Calculations on CsCl-type HfRu with rVV10 yield a cell volume of 34.84 Å³, a number of atoms in the cell of 2 and a volume per atom of 17.42 Å³.
Calculations on zabuyelite (Li2CO3) with PBEsol yield a unit cell volume (24 atoms) of 232.8 Å³.